Task: estimate the r2SCAN+rVV10 with HSE06 band edges result for a Heusler Co2FeSi (110)/perovskite GdGaO3 (001) Schottky contact (remark: this method failed a lab check: a barrier's change between two metals on one substrate; 4f levels left out).
Answer: Schottky barrier to the conduction band 2.09 eV and Schottky barrier to the valence band 3.73 eV

Q: What does r2SCAN with hybrid band edges give for La0.7Si0.3O1.65 deposited on GaN (remark: a learned potential made the glass; this method failed a lab check: barrier for electrons)?
A: The electron tunneling barrier is 2.487 eV.

Task: estimate the r2SCAN with HSE06 band edges result for the Pt/AlGaAs2 (001) metal-semiconductor junction (remark: this method failed a lab check: a barrier's change between two contacts on one III–V crystal; this method failed a lab check: a barrier's change between two nitrides or other such compounds on Si or Ge).
Answer: Schottky barrier to the conduction band 1.04 eV and Schottky barrier to the valence band 0.704 eV

Q: What does r2SCAN with HSE06 band edges give for the V3Ge/ZnO (10-10) metal-semiconductor junction (remark: this method failed its lab check)?
A: The Schottky barrier to the conduction band is -0.13 eV and the Schottky barrier to the valence band is 2.63 eV.

Q: What does r2SCAN+rVV10 with HSE06 band edges give for K-terminated KMgF3 (001) with a Cu (111) overlayer?
A: The Schottky barrier to the conduction band is 5.63 eV.

Task: estimate the r2SCAN+rVV10 with HSE06 band edges result for a cubic LaRu2 (111)/tetragonal HgCdTe2 (001) [zincblende (100)] Schottky contact (remark: this method failed a lab check: a barrier's change between two metals on one substrate).
Answer: Schottky barrier to the conduction band -0.415 eV and Schottky barrier to the valence band 0.848 eV

Q: What does r2SCAN with HSE06 band edges give for the PtGe/GaP (110) metal-semiconductor junction (remark: this method failed a lab check: a barrier's change between two contacts on one III–V crystal; this method failed a lab check: a barrier's change between two nitrides or other such compounds on Si or Ge)?
A: The Schottky barrier to the conduction band is 1.59 eV and the Schottky barrier to the valence band is 0.64 eV.

Task: estimate the r2SCAN+rVV10 with HSE06 band edges result for a hexagonal Mg (10-10)/monoclinic As2Te3 (100) Schottky contact (remark: this method failed a lab check: a barrier's change between two metals on one substrate).
Answer: Schottky barrier to the conduction band 0.13 eV and Schottky barrier to the valence band 0.53 eV

Task: estimate the r2SCAN+rVV10 with HSE06 band edges result for monolayer SnSe2 on Os(10-10) (remark: the sheet didn't stay whole; this method failed a lab check: a barrier's change between two contacts, against spectra).
Answer: Schottky barrier to the conduction band 0.349 eV and Schottky barrier to the valence band 1.086 eV

Q: What does r2SCAN+rVV10 with HSE06 band edges give for Pm-3m TbHg(100) on P4/nmm CaHCl(001) (remark: this method failed a lab check: a barrier's change between two metals on one substrate; 4f levels left out)?
A: The Schottky barrier to the conduction band is 0.43 eV and the Schottky barrier to the valence band is 4.49 eV.

Task: estimate the r2SCAN+rVV10 with HSE06 band edges result for a cubic ScAl3 (111)/trigonal GaAsO4 (0001) Schottky contact (remark: this method failed a lab check: a barrier's change between two metals on one substrate).
Answer: Schottky barrier to the conduction band 0.35 eV and Schottky barrier to the valence band 4.96 eV

Q: What does r2SCAN+rVV10 with HSE06 band edges give for a C15 ScNi2 (111)/tetragonal SnO2 (100) Schottky contact, coincidence cell 3 (remark: this method failed a lab check: a barrier's change between two metals on one substrate)?
A: The Schottky barrier to the conduction band is -0.779 eV and the Schottky barrier to the valence band is 3.63 eV.

Q: What does r2SCAN+rVV10 with HSE06 band edges give for Fd-3m MgCu2(100) on Ibam Ba2ZnSb2(010) (remark: this method failed a lab check: a barrier's change between two metals on one substrate)?
A: The Schottky barrier to the conduction band is 0.191 eV and the Schottky barrier to the valence band is 0.424 eV.

Q: What does r2SCAN+rVV10 with HSE06 band edges give for R-3m Sb(01-15) on P63/mmc YCuO2(10-10) (remark: this method failed a lab check: a barrier's change between two metals on one substrate)?
A: The Schottky barrier to the conduction band is 2.15 eV and the Schottky barrier to the valence band is 1.78 eV.

Task: estimate the r2SCAN with hybrid band edges result for amorphous AlN on monolayer MoS2 (remark: a learned potential made the glass; this method failed its lab check).
Answer: electron tunneling barrier 1.31 eV and hole tunneling barrier 0.24 eV

Task: estimate the r2SCAN+rVV10 with HSE06 band edges result for a fcc Rh (111)/rhombohedral KNdTe2 (10-14) Schottky contact, coincidence cell 3 (remark: this method failed a lab check: a barrier's change between two metals on one substrate; 4f levels left out).
Answer: Schottky barrier to the conduction band 0.561 eV and Schottky barrier to the valence band 1.03 eV

Task: estimate the r2SCAN with HSE06 band edges result for the CaGe/GaN (0001) metal-semiconductor junction (remark: this method failed its lab check).
Answer: Schottky barrier to the conduction band 0.86 eV and Schottky barrier to the valence band 2.29 eV

Q: What does r2SCAN with HSE06 band edges give for ErBi on SiGe(001) (remark: this method failed its lab check; 4f levels left out)?
A: The Schottky barrier to the conduction band is 0.33 eV and the Schottky barrier to the valence band is 0.71 eV.

Q: What does r2SCAN+rVV10 with HSE06 band edges give for a tetragonal Ti5Se4 (100)/cubic Sc2O3 (110) Schottky contact (remark: this method failed a lab check: a barrier's change between two metals on one substrate)?
A: The Schottky barrier to the conduction band is 1.57 eV and the Schottky barrier to the valence band is 4.12 eV.

Q: What does r2SCAN+rVV10 with HSE06 band edges give for Fm-3m Al(100) on Fm-3m BaO(100) (remark: this method failed a lab check: a barrier's change between two metals on one substrate)?
A: The Schottky barrier to the conduction band is -0.000411 eV and the Schottky barrier to the valence band is 3.23 eV.

Q: What does r2SCAN+rVV10 with HSE06 band edges give for a hexagonal MgB2 (10-10)/monoclinic MgV2O6 (001) Schottky contact (remark: this method failed a lab check: a barrier's change between two metals on one substrate)?
A: The Schottky barrier to the conduction band is 0.52 eV and the Schottky barrier to the valence band is 3.46 eV.

Q: What does r2SCAN+rVV10 with HSE06 band edges give for a cubic ZrIr3 (110)/cubic BP (110) Schottky contact (remark: this method failed a lab check: a barrier's change between two metals on one substrate)?
A: The Schottky barrier to the conduction band is 1.33 eV and the Schottky barrier to the valence band is 0.623 eV.

Q: What does r2SCAN+rVV10 with HSE06 band edges give for rutile-type TiO2 (101) with a Pb (111) overlayer?
A: The Schottky barrier to the conduction band is 0.40 eV.

Q: What does r2SCAN+rVV10 with HSE06 band edges give for the ZrC (100)–monolayer SnS interface (remark: the sheet didn't stay whole; this method failed a lab check: a barrier's change between two contacts, against spectra)?
A: The Schottky barrier to the conduction band is 1.215 eV and the Schottky barrier to the valence band is 0.923 eV.